K4U3Si4O17 [C2/m] by r²SCAN+U -> volume 17 Å³/atom
YNi2Ga [P63/mmc] by BEEF-vdW -> density of states within about 0.2 eV of the Fermi level 0.598 states/eV per atom
Rh3H8 [Pm-3m] by r²SCAN -> field gradient Vzz (Rh) 2.28 ×10²¹ V/m², field gradient's asymmetry (Rh) 0.00, field gradient Vzz (H) -0.38 ×10²¹ V/m², field gradient's asymmetry (H) 0.00, quadrupole coupling size (H) 0.027 MHz, highest NQR line (H) 0.020 MHz
Ba$_4$Sb$_2$SiSe$_{11}$ [Cmc2$_1$] by HSE06 -> computed least direct gap 1.78 eV, computed band gap with spin-orbit coupling 1.72 eV; vs experiment: band gap = 1.43 eV (orthorhombic)
C$_{14}$H$_{12}$ClN$_3$OS [P-1] by HSE06 -> computed band gap 3.3 eV
La$_4$B$_2$N$_5$ [C2/m] by r²SCAN -> states at the Fermi level per eV per atom of its element (La 5d) 0.16, states at the Fermi level per eV per atom of its element (La 4f) 0.031, states at the Fermi level per eV per atom of its element (B 2p) 0.082, states at the Fermi level per eV per atom of its element (N 2p) 0.043
NaIn$_3$P$_2$Te$_2$ [P-4m2] by r²SCAN -> lowest optical phonon at the zone centre (negative if imaginary) 25.55 cm⁻¹
Ba$_2$SrTeO$_6$ [R-3], vanadium at the tellurium position by DD-RSH-CAM (remark: further charges may be stable) -> transition level above valence band (+1/-1) 3.02 eV, transition level below conduction band (+1/-1) 3.97 eV, transition level above valence band (-1/-2) 3.72 eV, transition level below conduction band (-1/-2) 3.28 eV
ScZr$_2$NiAg$_2$Al$_3$ [Amm2] by r²SCAN -> reflectance (450 nm) 49 %, reflectance (550 nm) 50 %, reflectance (633 nm) 53 %, reflectance (650 nm) 54 %
Mg$_5$Ir$_2$AgIn$_2$ [P4/mbm] by r²SCAN -> interband ε2 (3 eV) 12, interband ε2 (5 eV) 4.7
Mg$_4$Au$_3$In [R-3m] by BLYP -> computed band gap 0.0 eV
CaMg$_3$Ni$_8$ [R3m] by r²SCAN -> mean Bader charge (Ca) 1.24 e, mean Bader charge (Mg) 1.58 e, mean Bader charge (Ni) -0.75 e
Ba3CrN4 [Pnma] by r²SCAN -> bulk modulus 77 GPa
face-centered cubic Al (111) on a rhombohedral Ba$_3$W$_2$O$_9$ (01-12) substrate by r²SCAN+rVV10 -> shortest distance across 1.87 Å, interface dipole 1.42 eV
Zr$_3$Co$_2$Al$_5$ [P4/mbm] by r²SCAN -> resistivity times mean free path along worst axis 36.9 ×10⁻¹⁶ Ω m²
TiPdGe [F-43m] by LDA -> lowest optical phonon at the zone centre (negative if imaginary) 212.8 cm⁻¹